DFT results

L12 YPd₃ / r2SCAN / Raman scattering efficiency S of the strongest mode: 0 ×10⁻⁹ per cm per sr / spectrally integrated Raman efficiency (all bands): 0 ×10⁻⁹ per cm per sr
B2 CoGa (Pm-3m) / r2SCAN / Raman scattering efficiency S of the strongest mode: 0 ×10⁻⁹ per cm per sr / spectrally integrated Raman efficiency (all bands): 0 ×10⁻⁹ per cm per sr